Simulation summary

r²SCAN+rVV10 predicts that the (001) surface of silver tin selenide AgSn4Se5 (No. 87) has a specific surface energy of 0.3 J/m^2.

r2SCAN predicts that B2C6Ca (No. 42) has a m_h* (∥ c) of 0.17 mₑ, a m_h* along a of 0.18 mₑ and an effective hole mass parallel to b of 32 mₑ.

r2SCAN gives the Sr-Cd-Sn compound SrCd2Sn2 (No. 11) (constrained to the SrZn2Sn2 lattice) an elastic-constant Debye temperature T_D of 223.8 K.

r²SCAN+rVV10 and r²SCAN predicts that InSe2 (C2/m) has a Froehlich coupling parameter of the electron polaron of 0.410, a conduction-band polaron binding energy of 9.2 meV, a m*_pol (electron) of 0.19 mₑ, a hole Fröhlich coupling constant of 0.875, a hole-polaron binding energy E_b of 20 meV and a polaron effective mass m_p* (holes) of 0.69 mₑ.